DFT results

compound; symmetry; case; theory; remark; result
C12H8O4; P-1; -; r²SCAN+rVV10; -; "elastic constant (C24) -21.8 GPa; elastic constant (C25) 10.0 GPa; elastic constant (C26) -9.0 GPa; elastic constant (C34) -63.2 GPa; elastic constant (C35) 31.1 GPa; elastic constant (C36) -26.3 GPa"
Zr2Nb2Pd; I4/mmm; -; r2SCAN; -; calculated band gap 0.00 eV
Si0.512N0.488 glass (mass density 3.1 g cm⁻³); -; -; r²SCAN+rVV10; a learned potential made the glass; "harmonic heat capacity (100 K) 0.174 J/(g K); harmonic heat capacity (150 K) 0.327 J/(g K); harmonic heat capacity (200 K) 0.467 J/(g K); harmonic heat capacity (250 K) 0.588 J/(g K); harmonic heat capacity (300 K) 0.688 J/(g K); harmonic heat capacity (400 K) 0.835 J/(g K)"
Y2Co3Sn5; Cmc21; -; r2SCAN; -; "mean Bader basin volume (Y) 15.7 Å³; mean Bader basin volume (Co) 16.5 Å³; mean Bader basin volume (Sn) 23.3 Å³"
Y4Au10Cd3; Cmce; -; r2SCAN; -; "mean Bader charge (Y) 1.85 e; mean Bader charge (Au) -0.86 e; mean Bader charge (Cd) 0.42 e"
WTe2I; Pmmn; -; r²SCAN+rVV10; -; states at the Fermi level 0.36 per eV per atom
V2Ir3Ga; P4/mmm; -; r2SCAN; -; "mean Bader charge (V) 1.26 e; mean Bader charge (Ir) -1.09 e; mean Bader charge (Ga) 0.75 e"
chalcopyrite BeSnAs2; -; missing Be atom (v_Be); r²SCAN with HSE06 band edges; -; "unpaired electrons (charge +2) 0.00; unpaired electrons (charge +1) 1; unpaired electrons (charge 0) 0.00; unpaired electrons (charge -1) 1; unpaired electrons (charge -2) 0.00"
AgFe2Cl8; C2/m; -; r²SCAN+U+rVV10; -; volume 25.8 Å³/atom
LiZrPdIn; P4/nmm; -; MACE-MPA-0 (machine-learned potential); -; bulk modulus 68 GPa
La2CuN; Cmcm; -; r2SCAN; -; "electrons per atom (filled shells, La 5d) 1.9; band centre from the Fermi level (filled shells, La 5d) -2.20 eV; electrons per atom (filled shells, La 4f) 0.2; band centre from the Fermi level (filled shells, La 4f) -2.13 eV; electrons per atom (filled shells, Cu 3d) 9.7; band centre from the Fermi level (filled shells, Cu 3d) -3.10 eV"
ErAgTe2; P-421m; -; r²SCAN and r²SCAN+rVV10; -; "electronic permittivity 9.89; ionic permittivity 7.68; refractive index 3.14; birefringence 0.134; reflectance below the gap 0.268; electronic polarisability 20.4 Å³ per formula unit"